{"formula": "La3Hf4N3", "sg": "P312", "xc": "r2SCAN", "unit cell volume (40 atoms) [Å³]": 818.8}
{"formula": "Ca3AgSi3", "sg": "C2/m", "xc": "r2SCAN", "unit cell volume (28 atoms) [Å³]": 631.7}
{"formula": "MoPd5", "sg": "P-62m", "xc": "r2SCAN", "unit cell volume [Å³]": 89.03, "number of atoms in the cell": 6}
{"formula": "cubic CsVF3", "xc": "GAM", "unit cell volume (5 atoms) [Å³]": 83.09}
{"formula": "Ir5ZnAl4", "sg": "P4/mmm", "xc": "r2SCAN", "unit cell volume [Å³]": 134.1, "number of formula units Z": 1}
{"formula": "Hf2CN", "sg": "I4_1/amd", "xc": "LAK", "unit cell volume (16 atoms) [Å³]": 195.3}
{"formula": "LaHf2F11", "sg": "Ibam", "xc": "r2SCAN+rVV10", "unit cell volume (56 atoms) [Å³]": 863.5}
{"formula": "HfTiMoCu", "sg": "P4mm", "xc": "r2SCAN", "unit cell volume (Z = 1) [Å³]": 65.29, "volume per atom [Å³]": 16.32}
{"formula": "Hf3WO8", "sg": "Cmmm", "xc": "PBE", "unit cell volume [Å³]": 301.7, "number of atoms in the cell": 24}
{"formula": "Y5Bi2Te4", "sg": "R-3m", "xc": "r2SCAN+rVV10", "unit cell volume (hexagonal axes) [Å³]": 1068, "number of formula units Z": 3}
{"formula": "LaPdIn2", "sg": "Fm-3m", "xc": "PBEsol", "unit cell volume [Å³]": 361.8, "number of atoms in the cell": 16}
{"formula": "PdPtS2", "sg": "R3m", "xc": "optB88-vdW", "unit cell volume (hexagonal axes) [Å³]": 217.0, "number of formula units Z": 3}
{"formula": "GaAlB3N5", "sg": "R3m", "xc": "MS0", "unit cell volume (hexagonal axes, Z = 3) [Å³]": 234.6, "volume per atom [Å³]": 7.820}
{"formula": "In2CuSn", "sg": "Pm", "xc": "PBEsol", "unit cell volume (Z = 1) [Å³]": 86.24}
{"formula": "LaCuOTe (lanthanum copper oxytelluride)", "sg": "P4/nmm", "xc": "r2SCANh", "unit cell volume [Å³]": 163.8, "number of formula units Z": 2}
{"formula": "NbRu3Si4", "sg": "R3", "xc": "r2SCAN", "unit cell volume (hexagonal axes, 24 atoms) [Å³]": 327.8}
{"formula": "CaCu5-type YCu5", "xc": "r2SCAN", "unit cell volume [Å³]": 87.60, "number of atoms in the cell": 6}
{"formula": "AgIn3P2Te2", "sg": "P-4m2", "xc": "GAM", "unit cell volume [Å³]": 251.9, "number of formula units Z": 1}
{"formula": "LaCo2Ge2", "sg": "I4/mmm", "xc": "MACE-MPA-0 (machine-learned potential)", "unit cell volume (Z = 2) [Å³]": 172.4, "volume per atom [Å³]": 17.24}
{"formula": "MgZr4N5", "sg": "Immm", "xc": "BEEF-vdW", "unit cell volume (20 atoms) [Å³]": 238.6}
{"formula": "Ga2Al2As2PSb", "sg": "P2", "xc": "PET-OMAD-S (machine-learned potential)", "unit cell volume [Å³]": 188.4, "number of atoms in the cell": 8}
{"formula": "Nb4O5", "sg": "P4_2/nmc", "xc": "PET-OMat-S (machine-learned potential)", "unit cell volume (Z = 2) [Å³]": 221.0, "volume per atom [Å³]": 12.28}
{"formula": "CuAlO2 (copper(I) aluminate)", "sg": "R3m", "xc": "revPBE+U", "unit cell volume (hexagonal axes) [Å³]": 143.9, "number of atoms in the cell": 12}
{"formula": "KNi2AlO6", "sg": "P6_3/mcm", "xc": "r2SCAN+rVV10", "unit cell volume [Å³]": 255.8, "number of formula units Z": 2}